First-principles data

[r2SCAN with HSE06 band edges] Au2O3 (space group Fdd2), Cl_O, Wyckoff position 8a (0, 0, 0.06): 0–0 transition energy for hole capture starting from charge state 0 = 1.67 eV, E_rel (h⁺ capture at q = 0) = 0.12 eV, mean phonon energy of the q → q + 1 hole-capture transition with q = 0 = 47 meV, lower limit on the Huang–Rhys factor for hole capture by a center of charge 0 = 2.4, classical barrier height E_b for nonradiative h⁺ capture at q = 0 = 5.22 eV, emission peak energy for radiative hole capture in charge state 0 = 1.56 eV